Simulation summary

| Formula | Symmetry | Method | Result |
|---|---|---|---|
| RuVO5 | Pbcm, No. 57 | r2SCAN+rVV10 | volume of the conventional unit cell 576.2 Å³; number of formula units Z 8 |
| IrAsSe | R-3, No. 148 | r2SCAN+rVV10 | volume of the conventional unit cell (hexagonal axes) 1265 Å³; number of formula units Z 24; volume per atom 17.57 Å³ |
| PdCu2Ag | P4/mmm, No. 123 | DFT-r2SCAN | volume of the unit cell 55.25 Å³; number of atoms in the cell 4 |
| Hf3Ni20Si6 | Fm-3m, No. 225 | DFT-r2SCAN | cell volume V 1386 Å³; number of formula units Z 4 |
| ordered Ba0.5Sr0.25Ca0.25S | P2/m, No. 10 | DFT-PBEsol | conventional cell volume (8 atoms) 224.2 Å³ |
| InSbSe | C2/m, No. 12 | r2SCAN+rVV10 | cell volume (Z = 4) 364.4 Å³ |
| Ag3BiTe4 | C2/m, No. 12 | r2SCAN+rVV10 | cell volume 437.0 Å³; number of atoms in the cell 16 |
| TaNb3Cr8 | P-4m2, No. 115 | DFT-r2SCAN | cell volume V 163.9 Å³; number of formula units Z 1; volume per atom 13.66 Å³ |
| Ga5As4Sb | R3m, No. 160 | DFT-PBE | unit cell volume (hexagonal axes) 749.5 Å³; number of formula units Z 3; volume per atom 24.98 Å³ |
| MgAg2Al | Fm-3m, No. 225 | DFT-r2SCAN | volume of the unit cell 268.9 Å³; number of formula units Z 4 |
| K15Sc7Ir8O30 | Cm, No. 8 | DFT-HSE06 | unit cell volume 1602 Å³; number of atoms in the cell 120 |
| ordered Hf0.25Zr0.75Se2 | C2/m, No. 12 | DFT-r2SCAN | cell volume V (24 atoms) 625.5 Å³; volume per atom 26.06 Å³ |